- CaMn2O4 in I4_1/amd, tetragonal: r2SCAN+U largest altermagnetic band splitting 0.44 eV, average altermagnetic spin splitting 0.129 eV
- epsilon-titanium dihydride in I4/mmm, tetragonal, sheared by +3.38% between the [001] and [110] axes: RPBE N(E) within ~0.2 eV of EF 0.414 states/eV per atom, Fermi-surface average of vF 2.279 10⁵ m/s, free-carrier plasma energy averaged over all directions 2.984 eV, direction-averaged ρλ 15.83 10⁻¹⁶ Ω m², strain-induced change in total energy 0.259 meV/atom, shearing stress 0.520 GPa
- Al2AsP in R3m, rhombohedral: GW (G₀W₀@PBE) computed energy gap 2.06 eV
- BrCl8Cu in P1, triclinic: DFT (PBE) magnetization M 0.00 μ_B/atom